Crystal; Space group; Method; Remark; Result
Ga2AuRhSr; P4/nmm, No. 129; PET-MAD-S 1.6 (machine-learned potential); -; "shear modulus (VRH average) 33.04 GPa; E_Hill 87.54 GPa; elastic constant C11 136.8 GPa; elastic constant C12 53.47 GPa; elastic constant C13 65.82 GPa; elastic constant C33 107.2 GPa"
Ru2Ti3; P4/mmm, No. 123; MACE-MPA-0 (machine-learned potential); -; "shear modulus (VRH average) 87.02 GPa; E_Hill 227.1 GPa; elastic constant C11 359.8 GPa; elastic constant C12 111.2 GPa; elastic constant C13 122.6 GPa; elastic constant C33 315.6 GPa"
GaFe3Mg2; R-3m, No. 166; SevenNet-l3i5 (machine-learned potential); -; "shear modulus (VRH average) 41.88 GPa; E_Hill 108.5 GPa; elastic constant C11 146.2 GPa; elastic constant C12 57.93 GPa; elastic constant C13 56.63 GPa; elastic constant C33 160.4 GPa"
dirubidium oxide (Rb2O); R-3m, No. 166; GGA-PBEsol; -; "shear modulus (VRH average) 2.67 GPa; E_Hill 6.71 GPa; elastic constant C11 24.04 GPa; elastic constant C12 5.35 GPa; elastic constant C13 2.86 GPa"
Mn6Co3MgO16; P3m1, No. 156; GGA-PBEsol; not the ground state; "shear modulus (VRH average) 67.76 GPa; E_Hill 179.8 GPa; highest phonon frequency at q = 0 for the cell used in the calculation 691.0 1/cm; maximum site-projected spin moment 2.517 μ_B; Poisson's ratio (Hill) 0.327; polycrystalline longitudinal elastic wave velocity v_l 7.212 km/s"
MgZn2S2Se; I4mm; PET-OMAD-S (machine-learned potential); -; "shear modulus (VRH average) 29.14 GPa; E_Hill 75.77 GPa; elastic constant C11 159.3 GPa; elastic constant C12 46.39 GPa; elastic constant C13 42.76 GPa; elastic constant C33 58.47 GPa"
SnNi2Cr; Pm-3m, No. 221; MACE-MPA-0 (machine-learned potential); not the ground state; "shear modulus (VRH average) 33.84 GPa; E_Hill 93.39 GPa; elastic constant C11 158.2 GPa; elastic constant C12 114.9 GPa; elastic constant C44 45.67 GPa; Poisson's ratio (Hill) 0.380"
In4AuSb2As3; Imm2; MACE-MPA-0 (machine-learned potential); -; "shear modulus (VRH average) 17.05 GPa; E_Hill 45.76 GPa; highest phonon frequency at q = 0 for the cell used in the calculation 206.0 1/cm; energy of mixing ΔE_mix (reference states: In4AuSb5 and In4AuAs5, both in space group Imm2) -7.065 meV/atom; Poisson's ratio (Hill) 0.342; polycrystalline longitudinal elastic wave velocity v_l 3.436 km/s"
Ca3Sr2Ba; P4/mmm, No. 123; PET-MAD-S 1.6 (machine-learned potential); doubtful: it relaxed to a cell whose proportions differ from the given one's by over 8%; "shear modulus (VRH average) 5.65 GPa; E_Hill 14.78 GPa; elastic constant C11 14.12 GPa; elastic constant C12 11.64 GPa; elastic constant C13 12.47 GPa; elastic constant C33 14.40 GPa"
mercuric sulfide (HgS); R3m, No. 160; GGA-PBEsol; -; "shear modulus (VRH average) 15.71 GPa; E_Hill 43.36 GPa; elastic constant C11 83.22 GPa; elastic constant C12 52.74 GPa; elastic constant C13 43.80 GPa; elastic constant C33 92.99 GPa"
Hf3SiO; Cmcm; MACE-MPA-0 (machine-learned potential); -; "shear modulus (VRH average) 85.35 GPa; E_Hill 220.8 GPa; Poisson's ratio (Hill) 0.293; polycrystalline longitudinal elastic wave velocity v_l 4.903 km/s; polycrystalline shear wave velocity 2.652 km/s; Debye characteristic temperature from elastic data 350.7 K"
TaTi2Si2; P4/mbm, No. 127; SevenNet-0 (machine-learned potential); -; "shear modulus (VRH average) 72.39 GPa; E_Hill 189.2 GPa; elastic constant C11 275.6 GPa; elastic constant C12 125.9 GPa; elastic constant C13 122.4 GPa; elastic constant C33 199.2 GPa"
V2CoAl; Immm; PET-OMat-S (machine-learned potential); -; "shear modulus (VRH average) 95.17 GPa; E_Hill 242.3 GPa; Poisson's ratio (Hill) 0.273; polycrystalline longitudinal elastic wave velocity v_l 7.019 km/s; polycrystalline shear wave velocity 3.921 km/s; Debye characteristic temperature from elastic data 558.6 K"
CrRuTlO6; P-31c, No. 163; SevenNet-0 (machine-learned potential); -; "shear modulus (VRH average) 16.77 GPa; E_Hill 47.09 GPa; highest phonon frequency at q = 0 for the cell used in the calculation 565.4 1/cm; ΔE relative to the P312 configuration -2.040 meV/atom; Poisson's ratio (Hill) 0.404; polycrystalline longitudinal elastic wave velocity v_l 3.897 km/s"
SnPt2MgSr; I-4m2, No. 119; PET-MAD-S 1.6 (machine-learned potential); -; "shear modulus (VRH average) 29.80 GPa; E_Hill 79.81 GPa; elastic constant C11 114.4 GPa; elastic constant C12 54.48 GPa; elastic constant C13 71.74 GPa; elastic constant C33 126.8 GPa"
Zn4Pt5Fe; P4/mmm, No. 123; GGA-PBEsol; -; "shear modulus (VRH average) 77.82 GPa; E_Hill 207.6 GPa; elastic constant C11 345.2 GPa; elastic constant C12 111.8 GPa; elastic constant C13 176.7 GPa; elastic constant C33 253.4 GPa"
PtFe5; Cmmm, No. 65; PET-OMat-S (machine-learned potential); -; "shear modulus (VRH average) 71.03 GPa; E_Hill 184.9 GPa; Poisson's ratio (Hill) 0.302; polycrystalline longitudinal elastic wave velocity v_l 4.899 km/s; polycrystalline shear wave velocity 2.610 km/s; Debye characteristic temperature from elastic data 373.2 K"
La3As2Te; Immm, No. 71; SevenNet-0 (machine-learned potential); -; "shear modulus (VRH average) 25.36 GPa; E_Hill 66.86 GPa; Poisson's ratio (Hill) 0.318; polycrystalline longitudinal elastic wave velocity v_l 3.917 km/s; polycrystalline shear wave velocity 2.024 km/s; Debye characteristic temperature from elastic data 214.7 K"
WPd3Cu2; P4/mmm; EAM (force field); doubtful: it relaxed to a cell whose proportions differ from the given one's by over 8%; "shear modulus (VRH average) 39.24 GPa; E_Hill 108.6 GPa; elastic constant C11 228.3 GPa; elastic constant C12 94.96 GPa; elastic constant C13 142.4 GPa; elastic constant C33 185.8 GPa"
Ir3Ti2Mg; P4/mmm, No. 123; SevenNet-l3i5 (machine-learned potential); -; "shear modulus (VRH average) 60.80 GPa; E_Hill 164.5 GPa; elastic constant C11 249.8 GPa; elastic constant C12 157.3 GPa; elastic constant C13 159.7 GPa; elastic constant C33 222.1 GPa"
BiZrEr; P4/nmm, No. 129; PET-OMat-S (machine-learned potential); -; "shear modulus (VRH average) 21.74 GPa; E_Hill 59.11 GPa; elastic constant C11 79.17 GPa; elastic constant C12 66.49 GPa; elastic constant C13 54.91 GPa; elastic constant C33 128.4 GPa"
Al3GaSc2N6; P3m1, No. 156; PET-MAD-S 1.6 (machine-learned potential); -; "shear modulus (VRH average) 163.2 GPa; E_Hill 397.1 GPa; elastic constant C11 493.1 GPa; elastic constant C12 132.7 GPa; elastic constant C13 75.26 GPa; elastic constant C33 550.2 GPa"
Pd8Fe3; C2/m, No. 12; SevenNet-l3i5 (machine-learned potential); -; "shear modulus (VRH average) 41.62 GPa; E_Hill 114.4 GPa; Poisson's ratio (Hill) 0.374; polycrystalline longitudinal elastic wave velocity v_l 4.438 km/s; polycrystalline shear wave velocity 1.989 km/s; Debye characteristic temperature from elastic data 273.2 K"
silicon(IV) sulfide (SiS2); P42/nmc, No. 137; rVV10; -; "shear modulus (VRH average) 20.65 GPa; E_Hill 52.33 GPa; elastic constant C11 172.5 GPa; elastic constant C12 -5.41 GPa; elastic constant C13 12.56 GPa"